Calculated properties

formula	symmetry	theory	result
KNaMnH6	P4/nmm, No. 129	PBEsol	unit cell volume (Z = 2) 223.5 Å³
ringwoodite (Mg2SiO4)	-	PBE	unit cell volume 539.7 Å³; number of atoms in the cell 56
Bi12TiO20	I23, No. 197	PBEsol	volume of the unit cell 1043 Å³; number of atoms in the cell 66
ordered Co2Al2Si0.5Ge0.5	C2/m, No. 12	HSE12	cell volume V 253.0 Å³; number of atoms in the cell 20
Sn6SiS6O2	Imm2	r2SCAN+rVV10	volume of the conventional unit cell 741.9 Å³; number of atoms in the cell 30
Ba5Al4Si4H6	R-3m	r2SCAN+rVV10	unit cell volume (hexagonal axes, Z = 3) 1198 Å³
Pt3Se4S2	C2/m, No. 12	optB88-vdW	conventional cell volume (18 atoms) 384.4 Å³
MnS2	Pa-3, No. 205	PBEsol	cell volume (Z = 4) 161.7 Å³